Calculated properties

vdW-DF2 gives Ta2PbO6 (C2/m) a cell volume (18 atoms) of 287.2 Å³.
r²SCAN+rVV10 predicts that Ba3Bi2 (Pnma) has a conventional cell volume of 908.0 Å³, a number of formula units Z of 4 and a volume per atom of 45.40 Å³.
r²SCAN predicts that Cd4SeSTe2 (I-4) has a conventional cell volume of 495.0 Å³, a number of formula units Z of 2 and a volume per atom of 30.94 Å³.
GGA-PBE predicts that Ca2LiSi3 (Fmmm) has a volume of the conventional unit cell of 1021 Å³ and a number of formula units Z of 8.
revTPSS gives AgCo2Tm5 (I4/mcm) a unit cell volume of 689.9 Å³ and a number of atoms in the cell of 32.
GGA-PBE gives ordered In0.5Al0.5P (R-3m) a cell volume (hexagonal axes, 12 atoms) of 224.8 Å³.
SevenNet-l3i5 (machine-learned potential) gives Zr2PbSrO6 (Pmm2) a unit cell volume (Z = 1) of 150.8 Å³.
r²SCAN+U predicts that WZnO4 (P2/c) has a volume of the conventional unit cell (Z = 2) of 131.5 Å³.